Calculated properties

Q: What does PBEsol+D3(BJ) give for Na3SbTe4 in I-43m, #217?
A: The volume of the unit cell is 450.2 Å³ and the number of formula units Z is 2.

Q: What does DFT (PBEsol) give for HfAu2 in I4/mmm, #139?
A: The unit cell volume is 107.7 Å³ and the number of formula units Z is 2.

Q: What does r2SCAN+rVV10 give for FeAuF6 in R32, #155?
A: The unit cell volume (hexagonal axes, 72 atoms) is 1015 Å³ and the volume per atom is 14.10 Å³.

Task: estimate the r2SCAN meta-GGA result for RbKAuAs in Ama2, #40.
Answer: cell volume V 501.0 Å³ and number of formula units Z 4

Q: What does PET-OMat-S (machine-learned potential) give for CuAu-I GaAlAs2?
A: The volume of the unit cell is 94.70 Å³, the number of formula units Z is 1 and the volume per atom is 23.68 Å³.

Q: What does TM give for LaMnPb in P4/nmm, #129 (remark: not the ground state)?
A: The cell volume V (Z = 2) is 157.5 Å³.

Task: estimate the MACE-MPA-0 (machine-learned potential) result for TaRuFeIn in F-43m, #216.
Answer: volume of the conventional unit cell (Z = 4) 248.1 Å³ and volume per atom 15.51 Å³

Q: What does AM05 give for KSrBi in P4/nmm, #129?
A: The cell volume V (6 atoms) is 270.9 Å³ and the volume per atom is 45.15 Å³.